| Compound | Symmetry | Theory | Result |
|---|---|---|---|
| Ca1 Cd1 Ge1 | P4/nmm | DFT (PBEsol) | cell volume (Z = 2) 138.0 Å³ |
| TaPdGeSi | Pmn21 | PET-MAD-S 1.6 (machine-learned potential) | cell volume 129.2 Å³; number of atoms in the cell 8 |
| Cu1 Na2 Pt1 Sn2 | P21/c | DFT (r2SCAN) | cell volume (24 atoms) 511.0 Å³ |
| CaSr3S4 | P4/mmm | CHGNet 0.3.0 (machine-learned potential) | cell volume (8 atoms) 215.2 Å³ |
| Ag1 Cu1 In1 Te4 Tl1 | I-4 | PET-OMat-S (machine-learned potential) | cell volume (Z = 2) 538.8 Å³ |
| MnPt4 | I4/m | DFT (r2SCAN) | cell volume (10 atoms) 151.9 Å³ |
| In1 Ni2 Ti1 | P4/mmm | DFT (LDA) | cell volume 54.69 Å³; number of formula units Z 1 |
| fcc indium metal | - | DFT (r2SCAN) | cell volume 104.6 Å³; number of atoms in the cell 4; volume per atom 26.15 Å³ |
| Cu2 K2 S4 Th1 | C2/m | DFT (r2SCAN) | cell volume (Z = 2) 416.9 Å³; volume per atom 23.16 Å³ |
| dipotassium pentaselenide | C2/m | DFT (r2SCAN) | cell volume (Z = 2) 408.6 Å³; volume per atom 29.19 Å³ |
| Ru8 W1 | I4/mmm | DFT (PBEsol) | cell volume 245.5 Å³; number of atoms in the cell 18; volume per atom 13.64 Å³ |
| TaWReSe6 | P1 | HSE06+D3 | cell volume 172.5 Å³; number of formula units Z 1; volume per atom 19.17 Å³ |